DFT results

optB88-vdW gives a two-dimensional structure of tin(II) oxide (Pmn2_1) (1-layer) a cleavage energy of 0.30 J/m². PET-MAD-S 1.6+D3(BJ) (machine-learned potential) gives a sheet of ZrSSe (P3m1) (1 layer) a cleavage energy of 0.35 J/m². SevenNet-0+D3(BJ) (machine-learned potential) predicts that a sheet of MoSTe (P-3m1) (3 layers) has a cleavage energy of 0.65 J/m². PBE+D3(BJ) predicts that a two-dimensional structure of PbSiAs2 (R3m) (3 ML) has a cleavage energy of 0.26 J/m². DFT (LDA) gives a two-dimensional structure of B4N3P (R-3m) (3 ML) a cleavage energy of 0.18 J/m². PBE+D3(BJ) gives a two-dimensional structure of ordered GaSe0.5S0.5 (R3m) (1-layer) a cleavage energy of 0.30 J/m². PET-MAD-S 1.6+D3(BJ) (machine-learned potential) predicts that a two-dimensional structure of ordered W0.5Mo0.5S2 (Pmma) (2 ML) has a cleavage energy of 0.51 J/m². DFT (LDA) predicts that a two-dimensional structure of GeSb2S2Te2 (R3m) (1-layer) has a cleavage energy of 0.53 J/m². optB86b-vdW gives a sheet of C (R-3m) (2 layers) a cleavage energy of 0.45 J/m². rev-vdW-DF2 gives a two-dimensional structure of α-titanous chloride (R-3) (2 ML) a cleavage energy of 0.24 J/m². rev-vdW-DF2 gives a two-dimensional structure of HfSeTe (P3m1) (3 ML) a cleavage energy of 0.37 J/m². PET-OMAD-S+D3(BJ) (machine-learned potential) gives a two-dimensional structure of SnGeSb4Se8 (Cm) (2 ML) a cleavage energy of 0.68 J/m². rev-vdW-DF2 predicts that a two-dimensional structure of Mn2P2As3Cl3 (P31m) (1-layer) has a cleavage energy of 0.53 J/m². r2SCAN+rVV10 predicts that a sheet of Sc2Ge2S5 (P-3m1) (2 layers) has a cleavage energy of 0.28 J/m². DFT (LDA) gives a sheet of WS2 (P63/mmc) (1 layer) a cleavage energy of 0.20 J/m². PBE+D3(BJ) predicts that a two-dimensional structure of niobium(IV) selenide (P6_3/mmc) (4 ML) has a cleavage energy of 0.68 J/m². PET-MAD-S 1.6+D3(BJ) (machine-learned potential) predicts that a two-dimensional structure of ordered GaTe0.5Se0.5 (R3m) (4 ML) has a cleavage energy of 0.29 J/m². PET-MAD-S 1.6+D3(BJ) (machine-learned potential) predicts that a two-dimensional structure of ordered Hf0.8Ti0.2Se2 (C2/m) (2 ML) has a cleavage energy of 0.37 J/m². SevenNet-l3i5+D3(BJ) (machine-learned potential) predicts that a two-dimensional structure of ordered WS0.25Se1.75 (Cm) (1-layer) has a cleavage energy of 0.58 J/m². rev-vdW-DF2 gives a two-dimensional structure of boron nitride (P-6m2) (2 ML) a cleavage energy of 0.38 J/m². rev-vdW-DF2 gives a sheet of alpha-SnSe (Pnma) (3 layers) a cleavage energy of 0.51 J/m². rev-vdW-DF2 predicts that a sheet of InCr3O4Cl4 (Fmm2) (2 layers) has a cleavage energy of 0.22 J/m². DFT (LDA) predicts that a two-dimensional structure of ScSbSTe2 (R3m) (2 ML) has a cleavage energy of 0.71 J/m². PET-MAD-S 1.6+D3(BJ) (machine-learned potential) predicts that a two-dimensional structure of BiSb5Te9 (Cm) (2 ML) has a cleavage energy of 0.35 J/m².